Simulation summary

- rhombohedral Li$_2$BaCu$_2$P$_2$ (space group R$\bar{3}$m): HSE06 hybrid DFT computed VBM–CBM gap 0.0 eV
- monoclinic Mg$_2$BN$_2$Br (space group C2/c): the study of doping limits (r2SCAN, against HSE06's band edges) n-type Fermi-level limit below E$_C$ -0.51 eV, p-type pinning energy relative to the VBM 2.09 eV
- monoclinic C$_{16}$H$_{12}$CoN$_2$O$_6$ (space group P2$_1$/c): r2SCAN+rVV10 shortest H–O bond length 0.98 Å, shortest H–C bond length 1.08 Å, shortest N–C bond length 1.16 Å, shortest C–O bond length 1.25 Å, NN C–C separation 1.38 Å, shortest Co–O bond length 2.02 Å
- ScCu4 (space group I4/m): r2SCAN meta-GGA mean atoms-in-molecules (AIM) basin volume for Sc 10.0 Å3, mean atoms-in-molecules (AIM) basin volume for Cu 14.0 Å3
- PbGaIO6 (space group P312): r2SCAN + spin-orbit coupling spin-splitting energy ΔE (VB) 2 meV, spin-splitting energy ΔE (CB) 8 meV, spin-splitting strength α in the conduction band 0.28 eV Å
- cubic Ba$_6$CmO$_8$ (space group Fm$\bar{3}$m): r2SCAN meta-GGA formation energy from the elements -2.8 eV/atom
- orthorhombic CoIrSi (space group Pnma): r2SCAN + spin-orbit coupling orbital magnetic moment of iridium with spins along the b axis 0.004 Bohr magnetons
- tetragonal Ca$_2$MnPd$_5$Cu$_2$ (space group P4/mbm): r2SCAN meta-GGA V$_{zz}$(Ca) -1.20 ×10²¹ V/m², electric field gradient asymmetry η at the calcium nucleus 0.01, modulus of the calcium nuclear quadrupole coupling e²Qq/h 1.19 MHz, highest zero-field quadrupole resonance frequency of the Ca nuclei 0.254 MHz, V$_{zz}$(Mn) -4.69 ×10²¹ V/m², electric field gradient asymmetry η at the manganese nucleus 0.00
- monoclinic Ga$_4$Al$_2$P$_3$As$_3$ (space group Pm), ε = +3.6% along [100], all other strain components zero: r2SCAN+D3(BJ) effective mass of electrons 0.20 m₀
- monoclinic Fe$_2$VTe$_4$ (space group C2/m): HSE06 hybrid DFT computed VBM–CBM gap 0.0 eV
- Ba2BiHfO6 (space group I4/m): r2SCAN meta-GGA unscreened Drude plasma energy 2.58 eV, smallest principal Drude plasma energy ħω_p 2.49 eV, lowest-energy plasmon 1.21 eV, threshold photon energy ħω_ib for interband absorption 2.07 eV, transparency window width above the plasmon energy 0.86 eV, α$_s$ (opaque sample) 77 %
- SrPdGa2 (space group R-3m), (11-20) surface, 10.8 Å film: DFT-LDA (remark: doubtful: it includes the strain energy of another functional's geometry) surface energy γ 1.1 J/m^2
- orthorhombic CH$_6$ClNO (space group Pbcm): r2SCAN+rVV10 V$_{zz}$(N) 8.25 ×10²¹ V/m², electric field gradient asymmetry η at the nitrogen nucleus 0.31, modulus of the nitrogen nuclear quadrupole coupling e²Qq/h 4.08 MHz, highest zero-field quadrupole resonance frequency of the N nuclei 3.38 MHz, V$_{zz}$(Cl) -3.65 ×10²¹ V/m², electric field gradient asymmetry η at the chlorine nucleus 0.18
- Ba2GeS3F2 (space group Pnma): r2SCAN meta-GGA total (electronic + ionic) dielectric constant 9
- SiS3 (space group P1), no spin: r2SCAN+rVV10 volume per atom 26 Å³ per atom
- monoclinic IrAu$_2$Zn$_5$ (space group C2/m), neutral zinc vacancy (V$_{Zn}$) (next to 4 Ir and 8 Zn), relative to the pure elements, supercell of 32 atoms: vdW-DF2 (remark: doubtful: it includes the strain energy of another functional's geometry) energy of formation -1.3 eV
- tetragonal Nb$_2$CrPd$_9$ (space group P4/mmm): r2SCAN meta-GGA resistivity–mean free path product along the worst axis 66.1 ×10⁻¹⁶ Ω m², transport spin polarization P$_t$ 20 %
- LiYPtSn (space group F-43m): vdW-DF-cx (remark: without LO-TO splitting) top zone-centre optical mode 347 cm^-1
- Ba2Mg6ZnGa (space group R-3m): r2SCAN meta-GGA unscreened Drude plasma energy 2.40 eV, smallest principal Drude plasma energy ħω_p 2.08 eV, lowest-energy plasmon 9.53 eV, −ε$_1$/ε$_2$ at 633 nm 0.45, α$_s$ (opaque sample) 35 %, visible light transmission (VLT) through a 10 nm film 22 %
- orthorhombic WCrRhIr (space group Pmmm): r2SCAN meta-GGA unscreened Drude plasma energy 5.05 eV, smallest principal Drude plasma energy ħω_p 4.61 eV, α$_s$ (opaque sample) 35 %, visible light transmission (VLT) through a 10 nm film 11 %, hyperbolic window width 0.00 eV, mean interband ε″ (800–2500 nm) 53
- tetragonal Ag$_4$TiSe$_4$ (space group I$\bar{4}$2m), hole carriers: HSE06 + spin-orbit coupling Seebeck coefficient α for a doping density of 1e+18/cm³ at 600 K 680 μV K⁻¹, Seebeck coefficient α for a doping density of 1e+19/cm³ at 600 K 482 μV K⁻¹, Seebeck coefficient α for a doping density of 1e+20/cm³ at 600 K 287 μV K⁻¹, Seebeck coefficient α for a doping density of 1e+21/cm³ at 600 K 120 μV K⁻¹
- hexagonal Ca$_3$BAsO$_3$ (space group P6$_3$/mmc): GGA-PBEsol c$_{13}$ 30.48 GPa, c$_{33}$ 101.7 GPa, c$_{44}$ 35.62 GPa, Voigt-Reuss-Hill Poisson ratio ν$_{VRH}$ 0.225, longitudinal wave speed c$_L$ in a polycrystal 6.392 km s⁻¹, speed of sound (shear waves, polycrystal) 3.808 km s⁻¹
- scheelite-type CaSeO$_4$: GGA-PBEsol Hill shear modulus 40.86 GPa, isotropic Young's modulus in the Voigt–Reuss–Hill (VRH) scheme 105.7 GPa, c$_{11}$ 154.1 GPa, c$_{12}$ 68.90 GPa, c$_{13}$ 53.23 GPa, c$_{33}$ 119.3 GPa
- orthorhombic BaPdPu$_2$S$_4$ (space group Cmcm): r2SCAN meta-GGA site-projected magnetic moment of Pd -0.10 Bohr magnetons, site-projected magnetic moment of Pu 4.74 Bohr magnetons
- rhombohedral BiSbO$_3$ (space group R$\bar{3}$): r2SCAN+rVV10 V$_{zz}$(Bi) -42.2 ×10²¹ V/m², electric field gradient asymmetry η at the bismuth nucleus 0.00, modulus of the bismuth nuclear quadrupole coupling e²Qq/h 431 MHz, highest zero-field quadrupole resonance frequency of the Bi nuclei 71.8 MHz, V$_{zz}$(Sb) -41.8 ×10²¹ V/m², electric field gradient asymmetry η at the antimony nucleus 0.00
- tetragonal FeIrO$_4$ (space group I4$_1$md): Boltzmann equation in r2SCAN+U (remark: without scattering by electrons or spins) r2SCAN+U Boltzmann-transport phonon thermal conductivity anisotropy factor (highest/lowest direction) at T = 300 K 1.07, lowest directional κ$_L$ at 300 K (r2SCAN+U, phonon BTE) 17.60 W/(m·K), mean phonon thermal conductivity κ$_{ph}$ at 300 K calculated using r2SCAN with a Hubbard U correction 18.47 W/(m·K)
- tetragonal Hf$_2$RhSi$_2$ (space group P4/mbm): r2SCAN meta-GGA real dielectric function ε$_1$(633 nm) 13, imaginary part of the dielectric constant at a wavelength of 633 nm 24
- Pt5ZnAs (space group P4/mmm): r2SCAN meta-GGA frequency of the highest phonon mode 251 cm^-1, average phonon wavenumber 124 cm^-1, Θ$_D$ from the first moment of the phonon DOS 238 K, maximum phonon gap width Δω$_{max}$ 8 cm^-1, ZPE 23.1 meV per atom, mass-specific isochoric heat capacity at 298 K 0.151 J g⁻¹ K⁻¹
- BaIBr (space group Pnma): r2SCAN+rVV10 shifted to the HSE06 gap lowest photon energy with direct absorption coefficient α$_{dir}$ ≥ 1 μm⁻¹ 5.09 eV, computed optical absorption onset relative to E$_g$ 0.65 eV, lowest photon energy with direct absorption coefficient α$_{dir}$ ≥ 10 μm⁻¹ 5.66 eV, α$_{dir}$(589 nm) 0.00 per μm, ideal solar cell efficiency for a 0.5 μm thick absorber with direct absorption only 0.0 %
- trigonal Ti$_2$Co$_4$Al$_3$ (space group P$\bar{3}$m1): r2SCAN meta-GGA mean interband ε″ (800–2500 nm) 21
- tetragonal ThBi$_2$ (space group P4/nmm): r2SCAN+rVV10 elastic modulus c$_{11}$ 118 GPa, elastic modulus c$_{12}$ 68.8 GPa, elastic modulus c$_{13}$ 43.7 GPa, elastic modulus c$_{33}$ 106 GPa, elastic modulus c$_{44}$ 22.5 GPa, elastic modulus c$_{66}$ 67.9 GPa
- TaNb3Mn4 (space group P4/mmm): r2SCAN meta-GGA modulus of rigidity (G) 112 GPa, Young's modulus E 290 GPa, Poisson's ratio 0.30, theoretical density 9.95 g/cm3, bulk modulus 238 GPa, universal anisotropic index 0.67